- tetragonal Ba₂HfTiO₆ (P4mm): r²SCAN calculated VBM–CBM gap 2.94 eV [measured: BaHf0.5Ti0.5O3 (alloy, amorphous): optical gap 4.6 eV (film, direct allowed transition fit, spectroscopic ellipsometry)]